Calculated properties

Heusler MnCo2Sn, -1.5% biaxial strain in the (001) plane / PBEsol (remark: without LO-TO splitting) / highest optical phonon frequency at Γ 257 cm-1
chalcopyrite magnesium germanium diphosphide, +0.75% shear strain between [100] and [001] / LC-ωPBE+SOC (remark: without LO-TO splitting) / highest optical phonon frequency at Γ 433 cm-1
CaTiIrAl [F-43m] / PET-OMat-S (machine-learned potential) (remark: without LO-TO splitting) / highest optical phonon frequency at Γ 314 cm-1
Ag2 In1 Sc3 [P4/mmm, tetragonal] / PET-OMat-S (machine-learned potential) (remark: without LO-TO splitting) / highest optical phonon frequency at Γ 195 cm-1
γ-YPS / r2SCAN (remark: without LO-TO splitting) / highest optical phonon frequency at Γ 1126 cm-1
Ca1 K2 O4 Sn1 [P2/m, monoclinic] / SevenNet-l3i5 (machine-learned potential) (remark: without LO-TO splitting) / highest optical phonon frequency at Γ 495 cm-1
cubic strontium difluoride / HSE06 (remark: without LO-TO splitting) / highest optical phonon frequency at Γ 280 cm-1 [lab value: highest zone-centre phonon = 383 cm⁻¹ (fluorite, 300 K)]
Lu6 N3 O1 S2 [C2/m, monoclinic] / SevenNet-l3i5 (machine-learned potential) (remark: without LO-TO splitting) / highest optical phonon frequency at Γ 445 cm-1
ferrous telluride [Fm-3m, cubic] / rVV10 (remark: not the ground state; without LO-TO splitting) / highest optical phonon frequency at Γ 113 cm-1
Mn6NiBi2 [P-62m] / r2SCAN (remark: not the ground state; doubtful: it relaxed to a cell whose proportions differ from the given one's by over 8%; without LO-TO splitting) / highest optical phonon frequency at Γ 242 cm-1
Ni2 Si2 Yb1 [I4/mmm, tetragonal], -1.5% biaxial strain in the (100) plane / MACE-MPA-0 (machine-learned potential) (remark: without LO-TO splitting) / highest optical phonon frequency at Γ 362 cm-1
Ag4 S6 Si1 Sn1 [Cm, monoclinic] / PET-OMat-S (machine-learned potential) (remark: without LO-TO splitting) / highest optical phonon frequency at Γ 515 cm-1
wurtzite CdSe [P63mc] / vdW-DF-cx (remark: without LO-TO splitting) / highest optical phonon frequency at Γ 184 cm-1
Cu4P [I4/m] / HSE06 (remark: without LO-TO splitting) / highest optical phonon frequency at Γ 230 cm-1
La1 S2 Tl1 [R-3m, rhombohedral] / MACE-MPA-0 (machine-learned potential) (remark: without LO-TO splitting) / highest optical phonon frequency at Γ 235 cm-1
Be2 Se4 Te1 Zn3 [R3m, rhombohedral] / PBEsol (remark: without LO-TO splitting) / highest optical phonon frequency at Γ 541 cm-1